Computed values

When Sc8Te7Se5 (space group P1) is calculated with MACE-MPA-0 (machine-learned potential), the cell volume V is 561.2 Å³ and the number of formula units Z is 1. We ran PET-OMAD-S (machine-learned potential) on tetragonal PbTiO₃ (lead titanium oxide) (space group I4/mcm) and found that its volume of the unit cell is 240.9 Å³ and its number of atoms in the cell is 20. We ran DFT (PBE) on NaCl-type lanthanum monophosphide and found that its unit cell volume (8 atoms) is 221.7 Å³ and its volume per atom is 27.71 Å³. We ran optPBE-vdW on wolframite-type gallium orthoniobate and found that its unit cell volume is 132.0 Å³ and its number of atoms in the cell is 12. We ran MS-B86bl on InAl5 (space group Pmmm) and found that its unit cell volume (Z = 1) is 108.9 Å³. When hcp aluminium is calculated with r2SCAN meta-GGA, the cell volume is 31.87 Å³, the number of atoms in the cell is 2 and the volume per atom is 15.94 Å³. When tetragonal SrWO₂Se (space group P4/mmm) is calculated with PET-OMat-S (machine-learned potential), the conventional cell volume is 92.87 Å³ and the number of atoms in the cell is 5. We ran DFT (PBE) on triclinic Hf₂Ta₂O₉ (space group P1̄) and found that its volume of the unit cell is 156.4 Å³ and its number of atoms in the cell is 13.